First-principles data

Q: What does r2SCAN+SOC give for HfSi₅Mo₂Ru₄ (I4/mmm)?
A: The unit cell volume (24 atoms) is 325.3 Å³.

Task: estimate the rev-vdW-DF2 result for W₂SeTe₃ (P2₁/m).
Answer: unit cell volume 299.6 Å³ and number of formula units Z 2

Q: What does PET-OMat-S (machine-learned potential) give for W₂Mo₂Co (P1)?
A: The unit cell volume (Z = 1) is 75.46 Å³.

Q: What does MACE-MPA-0 (machine-learned potential) give for KPb (P4/mmm)?
A: The unit cell volume is 73.81 Å³ and the number of atoms in the cell is 2.

Q: What does DFT (r2SCAN) give for Ru2Ta3O10 (P21/c)?
A: The unit cell volume is 341.7 Å³ and the number of formula units Z is 2.

Q: What does MS2 give for antifluorite lithium selenide?
A: The unit cell volume (Z = 4) is 212.4 Å³.

Task: estimate the DFT (r2SCAN) result for MnIr4Ga3 (I4/mmm).
Answer: unit cell volume (16 atoms) 221.6 Å³ and volume per atom 13.85 Å³

Q: What does DFT (r2SCAN) give for Ca₂CrMn₂P₂O₂ (I4/mmm)?
A: The unit cell volume (18 atoms) is 267.5 Å³ and the volume per atom is 14.86 Å³.

Q: What does DFT-PBEsol give for La₂Sb (I4/mmm)?
A: The unit cell volume is 377.5 Å³ and the number of formula units Z is 4.

Task: estimate the PET-OMat-S (machine-learned potential) result for CrFeB₂ (Pmc2₁).
Answer: unit cell volume (Z = 2) 65.98 Å³

Task: estimate the PBE0 result for orthorhombic chrome carbide.
Answer: unit cell volume 183.6 Å³, number of formula units Z 4 and volume per atom 9.180 Å³

Q: What does PET-OMAD-S (machine-learned potential) give for GaAlN₂ (Pmc2₁)?
A: The unit cell volume (16 atoms) is 174.8 Å³.